Computed values

| Formula | Symmetry | Functional | Strongest infrared line wavenumber [cm⁻¹] | Band strength A of the most intense IR absorption [km/mol] | IR intensity summed over all modes [km/mol] | Frequency of the highest polar LO mode [cm⁻¹] | measured |
|---|---|---|---|---|---|---|---|
| CaNi2(PO4)2 | C2/c | r2SCAN+U and HSE06 | 1031 | 1022 | 8514 | 1180 | - |
| spinel ZnCr2S4 | #227 | PBEsol+U | 347 | 960 | 1481 | 391 | - |
| LiOH·H2O | #12 | r2SCAN+rVV10 and r2SCAN | 3001 | 2477 | 5674 | 3736 | - |
| MgCd7Te8 | F-43m | r2SCAN+rVV10 and r2SCAN | 141 | 1561 | 2192 | 256 | - |
| MgTi4O8 | P1 | r2SCAN+U and HSE06 | 430 | 1523 | 18217 | 846 | - |
| KZn(BH4)3 | #146 | r²SCAN | 2172 | 640 | 3773 | 2563 | - |
| perovskite CaHfO3 | - | r²SCAN | 516 | 556 | 5418 | 718 | - |
| Mn3TeO8 | #1 | r2SCAN+U and HSE06 | 511 | 1475 | 11694 | 785 | - |
| AgScSnS4 | #74 | r²SCAN | 248 | 976 | 3334 | 363 | - |
| K3Ge(OH)S3·H2O | #2 | r²SCAN | 3234 | 2690 | 8532 | 3372 | - |
| CaCd2P2 | P-3m1 | r²SCAN | 234 | 1816 | 2837 | 309 | - |
| 8H-SiC | P63mc | r²SCAN | 800 | 1697 | 2581 | 978 | SiC (cubic, F-43m): zone-centre LO phonon = 972 cm⁻¹ |
| Ba3CuPtO6 | #15 | r2SCAN and HSE06 | 438 | 1002 | 6282 | 599 | - |
| Ho3SbO3 | #12 | r²SCAN | 364 | 1824 | 7069 | 590 | - |
| GeAs2 | #55 | r2SCAN+rVV10 and r2SCAN | 262 | 71.1 | 164 | 300 | - |
| KCu2(SO4)2(OH)2 | #12 | r2SCAN and HSE06 | 963 | 2287 | 10119 | 3631 | - |
| RbVSe2 | Fddd | r2SCAN+rVV10 and HSE06 | 292 | 107 | 387 | 345 | - |
| spinel CdFe2O4 | - | r2SCAN+U and HSE06 | 297 | 2817 | 5919 | 620 | - |
| CdSe2O5 | #15 | r²SCAN | 524 | 1551 | 4569 | 912 | - |
| fluorite CaF2 | - | r²SCAN | 262 | 825 | 825 | 476 | zone-centre LO phonon = 472 cm⁻¹ (fluorite, 80 K) |
| SrAlO(BO3) | Pccn | r²SCAN | 1270 | 958 | 4782 | 1411 | - |
| PbSn(PO4)2 | P21/c | r²SCAN | 1019 | 1538 | 9841 | 1198 | - |
| KNaMg2Si4O10F2 | C2/m | r²SCAN | 934 | 2495 | 11423 | 1144 | - |
| wesselsite (SrCuSi4O10) | - | r2SCAN and HSE06 | 1000 | 2456 | 12031 | 1294 | - |
| CaBiS2F | #129 | r2SCAN+rVV10 and r2SCAN | 72 | 3004 | 4816 | 426 | - |
| gamma-FeO(OH) | Cmc21 | r2SCAN+U+rVV10 and HSE06 | 3131 | 2561 | 6370 | 3286 | - |
| C8H22Al2F2N2O8P2 | #2 | r2SCAN+rVV10 and r2SCAN | 2984 | 3720 | 15744 | 3147 | - |
| Lu2Mn2O7 | Fd-3m | r2SCAN+U and HSE06 | 447 | 6396 | 12135 | 719 | - |
| YGeF7 | #14 | r²SCAN | 608 | 355 | 2750 | 696 | - |
| CsTbZnSe3 | Cmcm | r2SCAN+rVV10 and r2SCAN | 128 | 351 | 1000 | 245 | - |
| Ag4P2S7 | #15 | r²SCAN | 526 | 1030 | 3535 | 591 | - |
| SrZnV2O7 | #14 | r²SCAN | 717 | 2193 | 8822 | 989 | - |